Computed values

## F6NiZr (R-3)
r²SCAN+rVV10 results
total magnetic moment per formula unit: 0.00 μB

## LaMg2O5Sc (Cmcm)
r2SCAN results
total magnetic moment per formula unit: 0.00 μB

## Ta3W (Immm)
r2SCAN results
total magnetic moment per formula unit: 0.00 μB

## Ga2LiSbSe2 (I-4m2)
r²SCAN+rVV10 results
total magnetic moment per formula unit: 0.00 μB

## Na4Al3Si3O12(O2) (C2)
r2SCAN results
remark: the magnetic order is undecided
total magnetic moment per formula unit: 1.00 μB

## AsCsCu2 (Fd-3m)
HSEsol results
total magnetic moment per formula unit: 0.00 μB

## Mo6Ni6C (Fd-3m)
r2SCAN results
total magnetic moment per formula unit: 0.00 μB

## AuGaSiO5 (P21/c)
r2SCAN results
total magnetic moment per formula unit: 0.00 μB

## InWO3 (I4mm)
r2SCAN results
total magnetic moment per formula unit: 0.00 μB

## CsO6TaW (Imma)
r²SCAN+rVV10 results
total magnetic moment per formula unit: 0.00 μB

## Co2Pd3Pt5Si5 (R3m)
PBEsol results
remark: another spin order may be lower
total magnetic moment per formula unit: 1.27 μB

## Au3Sn4U3 (I-43d)
r2SCAN results
total magnetic moment per formula unit: 0.00 μB

## InMg2O4 (P21/m)
r2SCAN results
total magnetic moment per formula unit: 0.00 μB

## As2FeMn2O9 (I4cm)
PBE+U results
remark: another spin order may be lower
total magnetic moment per formula unit: 14.0 μB

## MnFe3 (Pm-3n)
r2SCAN results
total magnetic moment per formula unit: 11.31 μB

## CrPt3Rh2 (Cm)
MS-PBEl results
remark: another spin order may be lower
total magnetic moment per formula unit: 2.09 μB

## BaCO3 (P21/m)
PBE results
total magnetic moment per formula unit: 0.00 μB

## BrI3Mn2 (P3m1)
r²SCAN+rVV10 results
remark: the magnetic order is undecided
total magnetic moment per formula unit: 0.00 μB

## LiMnS2 (R-3m)
PBEsol results
remark: not the ground state
total magnetic moment per formula unit: 3.98 μB

## Mn2Rh3Sb (P-3m1)
HSE06 results
total magnetic moment per formula unit: 10.09 μB

## Hf3SiO8 (P-43m)
r²SCAN0 results
total magnetic moment per formula unit: 0.00 μB

## MnMoTa4 (P4/mmm)
r2SCAN results
total magnetic moment per formula unit: 0.00 μB

## HInSe4Si (P2)
r²SCAN+rVV10 results
total magnetic moment per formula unit: 0.00 μB

## Al2CaO4 (P21/m)
r2SCAN results
total magnetic moment per formula unit: 0.00 μB